Simulation summary

Compound	Symmetry	System	Theory	Result
delafossite ScAgO2	-	-	r2SCAN	modulus of elasticity in shear 40 GPa; tensile modulus 109 GPa
Hf3TeO8	P21/c	-	HSE06	calculated E_g^dir 4.14 eV
PrCeO2Te	I4mm, No. 107	-	r2SCAN	cell volume per atom 21.8 Å^3/atom
Nb2GeSiSb2	P-4m2	-	r2SCAN	elastic constant C11 249 GPa; elastic constant C12 78.4 GPa; elastic constant C13 77.8 GPa; elastic constant C33 271 GPa; elastic constant C44 99.1 GPa; elastic constant C66 124 GPa
M-type TaLuO4	-	oxygen monovacancy, 8f position, fractional coordinates 0.25, 0.47, 0.22, synthesis conditions most favouring the defect	r2SCAN with HSE06 band edges	defect formation energy ΔH_D,q (q = +2, E_F = E_V) -5.63 eV; defect formation energy ΔH_D,q (q = +1, E_F = E_V) -2.10 eV; defect formation energy ΔH_D,q (q = 0, E_F = E_V) 1.73 eV; defect formation energy ΔH_D,q (q = -1, E_F = E_V) 6.82 eV; defect formation energy ΔH_D,q (q = -2, E_F = E_V) 12.41 eV
BaSrPd2In4	Amm2	-	r2SCAN	Ba 5d projected DOS at the Fermi level (states/eV per Ba atom) 0.34; Sr 4d projected DOS at the Fermi level (states/eV per Sr atom) 0.28; Pd 4d projected DOS at the Fermi level (states/eV per Pd atom) 0.15; In 5s projected DOS at the Fermi level (states/eV per In atom) 0.057; In 5p projected DOS at the Fermi level (states/eV per In atom) 0.43
CuO2F	C222_1, No. 20	300 K	r2SCAN+rVV10	frequency below which phonons contribute 50% of κ_L in 100 nm grains 94 cm^-1; frequency below which phonons contribute 90% of κ_L in 100 nm grains 216 cm^-1
Y3ZrPt12	P4/mmm	-	r2SCAN	CIE L* 82; CIELAB a* -2; yellowness (b*) -3; C* 4
Mn2Sr2O4Se	Pnma, No. 62	600 K	r2SCAN	lattice thermal conductivity (k_L) 1.7 W/mK; lattice contribution to thermal conductivity in the isotopically pure limit 1.8 W/mK; lattice thermal conductivity at a grain size of 100 nm 1.5 W/mK; lattice component of thermal diffusivity 0.76 mm²/s; isochoric heat capacity per unit volume 2.30 MJ/(m³ K); heat-capacity-weighted anharmonic phonon linewidth as a percentage of frequency 3.7
InZr3C	Cmcm, No. 63	-	r2SCAN	elastic constant C11 252 GPa; elastic constant C12 82.8 GPa; elastic constant C13 79.4 GPa; elastic constant C22 182 GPa; elastic constant C23 78.1 GPa; elastic constant C33 261 GPa
TeSe	Fm-3m, No. 225	-	r2SCAN+rVV10	bare Drude plasma energy 11.32 eV; lowest-energy plasmon 6.06 eV; plasmonic quality factor −ε_1/ε_2 at 633 nm 13; solar-weighted absorptance of an optically thick sample 3 %; luminous transmittance of a 10 nm thick film 25 %; absorptive part ε_2 of the interband dielectric function averaged from 800 to 2500 nm 20
C12H8AgN3O3S	P-1, No. 2	-	r2SCAN+rVV10	average QTAIM charge of Ag 0.66 e; average QTAIM charge of C 0.14 e; average QTAIM charge of O -0.58 e; average QTAIM charge of N -0.57 e; average QTAIM charge of H 0.09 e; average QTAIM charge of S 0.35 e